Task: estimate the r2SCAN result for CaAuSn [Imm2].
Answer: Ca-3d N(E_F) per eV per Ca atom 0.36, Au-5d N(E_F) per eV per Au atom 0.045, Sn-5s N(E_F) per eV per Sn atom 0.030 and Sn-5p N(E_F) per eV per Sn atom 0.26

Task: estimate the r2SCAN result for Zr5CoSb3 [P63/mcm].
Answer: ω_p 2.69 eV, RMS Fermi velocity 3.32 ×10⁵ m/s, ρ_0 × λ 24.0 ×10⁻¹⁶ Ω m², minimum plasma energy ħω_p 2.03 eV, max. plasma freq. 3.67 eV and ρλ product along the best axis 13.8 ×10⁻¹⁶ Ω m²